compound; symmetry; functional; volume [Å³ per atom]
CuBe2BS4; I-42m; r²SCAN+rVV10; 14.2
Mg2GeSiP4; I-4; SCAN+rVV10; 21.2